Computed values

When La₂Rh₄ZnGa₃ in P4̄m2 is calculated with r2SCAN, the reflectivity at 450 nm is 55 %, the reflectivity at 550 nm is 58 %, the reflectivity at 633 nm is 53 % and the reflectivity at 650 nm is 53 %.
We ran r2SCAN on Ba₃Ag₄Zn₄ in Immm and found that its reflectivity at 450 nm is 68 %, its reflectivity at 550 nm is 67 %, its reflectivity at 633 nm is 69 % and its reflectivity at 650 nm is 70 %.
When BaRh₅As₂ in Immm is calculated with r2SCAN, the reflectivity at 450 nm is 54 %, the reflectivity at 550 nm is 56 %, the reflectivity at 633 nm is 59 % and the reflectivity at 650 nm is 59 %.
When Pt6In2H in Fm-3m is calculated with r2SCAN, the reflectivity at 450 nm is 61 %, the reflectivity at 550 nm is 71 %, the reflectivity at 633 nm is 70 % and the reflectivity at 650 nm is 68 %.
We ran r2SCAN on Ni2Ga in C2/m and found that its reflectivity at 450 nm is 48 %, its reflectivity at 550 nm is 59 %, its reflectivity at 633 nm is 63 % and its reflectivity at 650 nm is 64 %.
We ran r2SCAN on Mo₂GeC in P6₃/mmc and found that its reflectivity at 450 nm is 49 %, its reflectivity at 550 nm is 61 %, its reflectivity at 633 nm is 66 % and its reflectivity at 650 nm is 67 %.
When Y₄Ni₃Pt in Pm is calculated with r2SCAN, the reflectivity at 450 nm is 55 %, the reflectivity at 550 nm is 57 %, the reflectivity at 633 nm is 57 % and the reflectivity at 650 nm is 57 %.
When Zr4Rh3Pt in Pm is calculated with r2SCAN, the reflectivity at 450 nm is 51 %, the reflectivity at 550 nm is 51 %, the reflectivity at 633 nm is 52 % and the reflectivity at 650 nm is 52 %.
We ran r2SCAN on Pd3Si in C2/m and found that its reflectivity at 450 nm is 54 %, its reflectivity at 550 nm is 59 %, its reflectivity at 633 nm is 62 % and its reflectivity at 650 nm is 62 %.
We ran r2SCAN on La₃Rh₇Zn₂ in R3̄m and found that its reflectivity at 450 nm is 55 %, its reflectivity at 550 nm is 59 %, its reflectivity at 633 nm is 61 % and its reflectivity at 650 nm is 62 %.
When Mg2In6Bi in C2/m is calculated with r2SCAN, the reflectivity at 450 nm is 87 %, the reflectivity at 550 nm is 87 %, the reflectivity at 633 nm is 87 % and the reflectivity at 650 nm is 87 %.